At the r2SCAN+U level, Na4CuTeO6 [C2/c] shows a spin splitting between the valence band edges of 0.29 eV and a fully spin-polarised energy range at the bottom of the conduction band of 0.54 eV. According to r2SCAN+U, Cs2CoTeO6 [C2/m] has a spin splitting between the valence band edges of 0.05 eV and a fully spin-polarised energy range at the bottom of the conduction band of 0.06 eV.